| crystal | symmetry | functional | remark | ω_max(Γ) [cm⁻¹] |
|---|---|---|---|---|
| monoclinic Li2TiO3 (lithium metatitanate) | C2/m | hybrid DFT (HSE06) | without LO-TO splitting | 692 |